Simulation summary

We ran r²SCAN on orthorhombic NiYbB₄ (Pbam) and found that its net moment is 0.00 μB per atom.
When Cd-site Zn (site 1 of 3) in monoclinic Hg₅Cd₃Se₈ (Pm) (1/6 substitution) is calculated with HSE06, the computed widest gap near the Fermi level is 0.422 eV and the computed gap between filled and empty levels is 0.422 eV.
When tetragonal MnPrSi (P4/nmm) (same cell size and shape as PrRhSi) is calculated with GGA-PBEsol, the lowest optical phonon at the zone centre (negative if imaginary) is 63.08 cm⁻¹.
We ran r²SCAN+rVV10 on a learned potential's paths on Ca interstitial migration in orthorhombic Sn₂Ca₅As₆ (Pbam) (ion charge: 2, path: the easiest) and found that its migration barrier is 0.76 eV.
We ran r²SCAN+SOC on conduction electrons in monoclinic Bi₄Ti₃O₁₂ (BIT) (Pc) and found that its Seebeck coefficient at 900 K (doping 1e+18 per cm³) is -664 μV/K, its Seebeck coefficient at 900 K (doping 1e+19 per cm³) is -466 μV/K, its Seebeck coefficient at 900 K (doping 1e+20 per cm³) is -273 μV/K and its Seebeck coefficient at 900 K (doping 1e+21 per cm³) is -111 μV/K.
When conduction electrons in tetragonal Ti₂Ca₂BaH₁₄ (I4/mmm) is calculated with r²SCAN+SOC, the Seebeck coefficient at 900 K (doping 1e+18 per cm³) is -654 μV/K, the Seebeck coefficient at 900 K (doping 1e+19 per cm³) is -456 μV/K, the Seebeck coefficient at 900 K (doping 1e+20 per cm³) is -262 μV/K and the Seebeck coefficient at 900 K (doping 1e+21 per cm³) is -95 μV/K.
When Mg5NiAg4 (P4/mmm) is calculated with r²SCAN, the energy of formation is -0.17 eV per atom.
When WMo3Se8 (P-6m2) is calculated with r²SCAN+rVV10, the electrons per atom (filled shells, W 5d) is 5.0, the band centre from the valence band top (filled shells, W 5d) is -3.14 eV, the electrons per atom (filled shells, Mo 4d) is 5.2, the band centre from the valence band top (filled shells, Mo 4d) is -3.04 eV, the electrons per atom (filled shells, Se 4p) is 4.2 and the band centre from the valence band top (filled shells, Se 4p) is -3.59 eV.
We ran r²SCAN+SOC on tetragonal InGeSbO₆ (P4₂nm) and found that its valence spin splitting is 0.00 meV and its conduction spin splitting is 0.00 meV.
When tetragonal AlBeTi₂ (P4/mmm) is calculated with r²SCAN, the net moment is 0.43 μB per atom.
We ran r²SCAN+SOC on conduction electrons in tetragonal SnZnAg₂Te₄ (I4̄) (remark: The undoped crystal's own electrons and holes change the coefficient by 10 μV/K or more up to 10¹⁸ per cm³ at 600 K and up to 10¹⁹ at 900 K, and the second set's often at heavier doping and lower temperature too. Those values hang on the gap, and on giving electrons and holes the same relaxation time. r2SCAN usually makes a gap too narrow. HSE06 gives these bands a gap of 0.69 eV) and found that its highest power factor over relaxation time (with a coefficient of at least 100 microvolt per K, 300 K) is 4.1 ×10¹⁰ W/(m K² s).
We ran PBEsol+DMFT on monoclinic MoWRuO₈ (Cm) (-1.5% (100) biaxial strain) and found that its largest lasting moment of a d shell in the paramagnet is 0.298 μB, its largest instantaneous moment of a d shell is 1.585 μB and its mass enhancement of the quasiparticles is 1.217.